DFT results

* MgMo3S4 (P-1): r2SCAN+rVV10 unit cell volume 280.2 Å³, number of formula units Z 2
* Be2Hg2ZnS5 (#119): PET-MAD-S 1.6 (machine-learned potential) unit cell volume 391.6 Å³, number of atoms in the cell 20
* stannite Ag2CdSnSe4: optB88-vdW unit cell volume (Z = 2) 470.0 Å³
* MgPb3S4 (R-3m): PET-MAD-S 1.6 (machine-learned potential) unit cell volume (hexagonal axes) 585.9 Å³, number of formula units Z 3, volume per atom 24.41 Å³
* Mg9Ni4Cu5Sb9 (#119): r2SCAN+rVV10 unit cell volume (54 atoms) 1015 Å³
* In4AlN5 (#156): r2SCAN meta-GGA unit cell volume 290.8 Å³, number of atoms in the cell 20
* Ce3Co2B2N3 (#139): r2SCAN meta-GGA unit cell volume 256.6 Å³, number of atoms in the cell 20
* Sr2Co2SnO7 (P-421m): PBE+U unit cell volume (Z = 2) 380.9 Å³
* AlB7Sb8 (#44): r2SCAN meta-GGA unit cell volume (Z = 2) 660.4 Å³
* AuCuSb2Se4 (#82): HSE06 hybrid DFT unit cell volume (Z = 2) 459.4 Å³, volume per atom 28.71 Å³
* Zn7CuO8 (#123): r2SCAN meta-GGA unit cell volume (16 atoms) 154.6 Å³
* PtPd2Al (#140): HSE06 hybrid DFT unit cell volume (16 atoms) 232.3 Å³